Q: What does r2SCAN+U give for Cu$_{2}$V$_{2}$O$_{7}$ (copper pyrovanadate) [P2$_{1}$/c]?
A: The cell volume V (Z = 4) is 518.3 Å³.

Task: estimate the HSE result for VAu4 [C2/m].
Answer: cell volume V 172.3 Å³ and number of atoms in the cell 10